Simulation summary

At the the study of adsorption in the RPA (on RPBE's orbitals and structures) level, the (010) LuScMg4Rh4 surface in Cmmm (sites: 2) shows an energy of CO on one atom less that at its best other site, in the RPA of -0.09 eV.